Task: estimate the r²SCAN+rVV10 result for Fm-3m Ca(110) deposited on R-3m KErTe2(10-14).
Answer: closest atomic contact across the interface 3.08 Å and interface dipole potential -0.14 eV

Q: What does r2SCAN meta-GGA give for Th2(BO4)(PO4) in P21/c?
A: The ratio of bulk modulus to shear modulus is 2.43, the speed of sound (longitudinal) is 5.46 km s⁻¹, the transverse acoustic velocity is 2.82 km s⁻¹, the average sound velocity is 3.15 km s⁻¹, the Debye temperature θ_D is 418 K and the minimum lattice thermal conductivity κ_min is 1.2 W/m-K.